Calculations on Ca4Ni4Si3 (space group Cmcm) with r²SCAN yield an unscreened Drude plasma frequency ħω_p of 3.65 eV, a smallest principal value of unscreened ħω_p of 0.93 eV, a position of the lowest plasmon resonance of 13.67 eV, a negative of the ratio of the real to the imaginary part of the permittivity at 633 nm of 0.24, a solar-weighted absorptance of an optically thick sample of 45 % and a visible light transmission (VLT) through a 10 nm film of 38 %.